Calculated properties

ZrPdAs (Pmmn) by DFT-r2SCAN -> shear modulus 61.0 GPa, tensile modulus 162 GPa, lateral contraction ratio ν 0.33, D_calc 8.75 g cm⁻³, bulk modulus under hydrostatic loading 156 GPa, universal anisotropy factor AU 0.22